DFT results

Formula, Symmetry, Theory, Colour parameter L*, CIELAB red-green coordinate a*, b*, CIELAB chroma
TbNi2Si2, I4/mmm, r²SCAN, 69, 9, 2, 10
Rh3Fe2Sr, P6/mmm, r²SCAN, 84, -2, 1, 2
Y4GaTe3, Cmmm, r²SCAN+rVV10, 61, 2, 2, 3
FeMnWTi, F-43m, r²SCAN, 83, -2, 4, 5
Ti5Ge2As2, Cmce, r²SCAN, 71, 4, -1, 4
YAg5, F-43m, r²SCAN, 83, 0.00, 10, 10
inverse perovskite SnLa3N, -, r²SCAN+rVV10, 72, -3, 1, 3
IrCo3Te8, C2/m, r²SCAN+rVV10, 78, -2, 2, 3